r²SCAN predicts that CaIrGa4 in Cmcm, orthorhombic has a width of hyperbolic range of 0.00 eV and a mean interband ε2 from 800 to 2500 nm of 50.
r²SCAN gives SrIrIn3 in P21/m, monoclinic a width of hyperbolic range of 0.00 eV and a mean interband ε2 from 800 to 2500 nm of 38.
r²SCAN gives Pd5AuIn6 in Cmmm, orthorhombic a width of hyperbolic range of 0.00 eV and a mean interband ε2 from 800 to 2500 nm of 12.
r²SCAN gives Sr4Cu2Au5 in P2/m, monoclinic a width of hyperbolic range of 0.00 eV and a mean interband ε2 from 800 to 2500 nm of 24.
r²SCAN predicts that Mg3NiPd2In3 in P-62m, hexagonal has a width of hyperbolic range of 0.00 eV and a mean interband ε2 from 800 to 2500 nm of 44.
r²SCAN predicts that Mg15In4Sn in P4/mmm, tetragonal has a width of hyperbolic range of 0.00 eV and a mean interband ε2 from 800 to 2500 nm of 41.
r²SCAN predicts that Ir2Cu2Zn5 in P-1 has a width of hyperbolic range of 0.00 eV and a mean interband ε2 from 800 to 2500 nm of 33.
r²SCAN predicts that Ni3GeAs in Pmmn, orthorhombic has a width of hyperbolic range of 0.00 eV and a mean interband ε2 from 800 to 2500 nm of 36.
r²SCAN gives YIrH3 in Cmcm, orthorhombic a width of hyperbolic range of 2.04 eV and a mean interband ε2 from 800 to 2500 nm of 1.8.
r2SCAN+rVV10 predicts that LaInSnBi in Pmmm, orthorhombic has a width of hyperbolic range of 0.00 eV and a mean interband ε2 from 800 to 2500 nm of 49.
r2SCAN+rVV10 gives Sr3Bi2O in Cmcm, orthorhombic a width of hyperbolic range of 2.11 eV and a mean interband ε2 from 800 to 2500 nm of 1.4.
r²SCAN predicts that Ca2IrCu3 in R-3m, rhombohedral has a width of hyperbolic range of 0.00 eV and a mean interband ε2 from 800 to 2500 nm of 36.
r²SCAN predicts that Nb3W4Cr in P4/mmm has a width of hyperbolic range of 0.00 eV and a mean interband ε2 from 800 to 2500 nm of 36.
r²SCAN gives Y2Cu4Ga3Si in P-4m2, tetragonal a width of hyperbolic range of 0.00 eV and a mean interband ε2 from 800 to 2500 nm of 28.
r²SCAN predicts that Sr3Zn2In in Cmmm, orthorhombic has a width of hyperbolic range of 0.00 eV and a mean interband ε2 from 800 to 2500 nm of 24.
r²SCAN predicts that SrCu2Zn3 in Cmcm, orthorhombic has a width of hyperbolic range of 0.00 eV and a mean interband ε2 from 800 to 2500 nm of 53.